Computed values

| Formula | Symmetry | Method | Remark | Result |
|---|---|---|---|---|
| PbBiTh$_4$N$_4$ | Cmme | r2SCAN+rVV10 | - | magnetic moment per formula unit 0.00 μB |
| ZrBe8Si7As4P12 | P1 | HSE06 | - | total magnetic moment 0.00 μB/formula unit |
| HfMnCoAl | P4/nmm | r2SCAN | - | total magnetic moment 1.69 μB per formula unit |
| SrMg$_2$N$_2$ | P$\bar{3}$m1 | r2SCANh | - | total magnetic moment 0.00 μB/formula unit |
| KMn$_4$As$_3$ | R$\bar{3}$m | r2SCAN+rVV10 | - | total spin moment 0.00 μB per formula unit |
| CaMg$_5$Ni$_2$O$_8$ | I4/mmm | r2SCAN+U+rVV10 | - | magnetic moment 0.00 μB/formula unit |
| TmTa$_5$B$_{12}$ | R$\bar{3}$m | r2SCAN | 4f moments left out | total spin moment 0.00 μB per formula unit |
| Cu$_2$CoO$_4$ | Fd$\bar{3}$m | r2SCAN+U | - | total magnetic moment per formula unit 1.00 μB |
| Sr5O4 | Cmcm | r2SCAN | - | magnetic moment 0.00 μB per formula unit |
| CsMgMnF6 | Imma | r2SCAN | - | total magnetic moment per formula unit 0.00 μB |
| H$_4$NiO$_2$F$_2$ | C2/m | r2SCAN+rVV10 | another spin order may be lower | M$_{tot}$ per f.u. 2.00 Bohr magnetons |
| Zr$_2$Rh$_3$Pd$_3$ | Pmmm | r2SCAN | - | total spin moment per formula unit 1.0 μB |
| KFe$_2$F$_6$ | C2/c | r2SCAN | - | magnetic moment 0.00 μB/formula unit |
| Li2CrOsO6 | P21/c | r2SCAN | - | M$_{tot}$ 0.00 μB per formula unit |
| GdInSe$_2$ | R$\bar{3}$m | HSE06 | other calculations of this phase find no net moment | M$_{tot}$ 7.0 μB per formula unit |
| CaGa | Cmcm | r2SCAN+rVV10 | - | total spin moment per formula unit 0.00 μB |
| CuTaRuCo$_5$ | Pmm2 | PBEsol | another spin order may be lower | total magnetic moment per formula unit 6.72 μB |
| C15 NbCo$_2$ | Fd$\bar{3}$m | BEEF-vdW | - | total spin moment per formula unit 0.74 μB |
| Cu$_3$SiO$_5$ | C2/m | r2SCAN+U | - | magnetic moment per formula unit 0.00 μB |
| L21 Ni$_2$MnSn | - | LDA | - | magnetic moment 3.65 μB/formula unit |
| K3NaCo2Cl8 | No. 164 | r2SCAN+U+rVV10 | - | M$_{tot}$ 0.00 μB per formula unit |
| Nb$_2$FeIr$_3$ | Cmmm | PBEsol | - | net moment per formula unit 0.18 μB |
| CaFeIn$_4$ | Pmma | r2SCAN | - | net moment 0.00 μB/formula unit |
| orthoferrite YbFeO$_3$ | - | r2SCAN+U | - | M$_{tot}$ per f.u. 0.00 Bohr magnetons |
| GdMgFeH$_6$ | F$\bar{4}$3m | r2SCAN | the magnetic order is undecided | M$_{tot}$ 8.00 μB per formula unit |
| Ba$_2$PI | P$\bar{3}$m1 | r2SCAN+rVV10 | - | total spin moment 0.00 μB per formula unit |
| PdHfF$_8$ | C2/m | r2SCAN+rVV10 | - | magnetic moment 0.00 μB per formula unit |
| Al$_2$GeSe | I$\bar{4}$2d | r2SCAN+rVV10 | - | net magnetic moment 0.00 μB/formula unit |
| half-Heusler ZrNiSb | - | r2SCAN | - | M$_{tot}$ 0.00 μB per formula unit |
| FePt3Cd2 | P4/mmm | SOGGA | another spin order may be lower | M$_{tot}$ 3.51 μB per formula unit |
| LuCo$_4$B$_4$ | P4$_2$/n | r2SCAN | the magnetic order is undecided | total magnetic moment per formula unit 0.00 μB |
| GeTa$_2$Te$_4$ | P2$_1$/c | r2SCAN+rVV10 | - | magnetic moment per formula unit 0.00 μB |